| crystal | symmetry | method | remark | result |
|---|---|---|---|---|
| manganese hexafluorozirconate | R-3 | r²SCAN+U | - | total magnetic moment per formula unit 0.00 μB |
| Zn2FeSi | Fm-3m | LDA | not the ground state | total magnetic moment 1.28 μB per formula unit |
| ScAsS4 | P-1 | HSE06 | - | total spin moment per formula unit 0.00 μB |
| Cd12As7Te2 | C2/m | r²SCAN | - | magnetic moment 0.00 μB per formula unit |
| cesium plutonium bromide (Cs2PuBr6) | P-3m1 | PBEsol | another spin order may be lower | magnetic moment per formula unit 4.00 μB |
| manganese iron vanadium oxide (Mn2FeV2O8) | Cmce | r²SCAN | - | net magnetic moment 0.00 μB per formula unit |
| CsPt4Si4 | I422 | r²SCAN | - | total magnetic moment 0.00 μB/formula unit |
| intermetallic Fe2Au | I4/mmm | r²SCAN | the magnetic order is undecided | total spin moment 0.00 μB/formula unit |
| barium tungsten sulfide (BaWS4) | Pnma | r²SCAN+rVV10 | - | magnetic moment 0.00 μB/formula unit |
| niobium silicide (NbSi) | Cmcm | r²SCAN+rVV10 | - | net magnetic moment 0.00 μB/formula unit |
| CoFe3In3SnO12 | Cmc21 | r²SCAN+U | the magnetic order is undecided | magnetic moment 2.0 μB/formula unit |
| Ba2SnSb2S6 | P-3 | r²SCAN | - | total spin moment per formula unit 0.00 μB |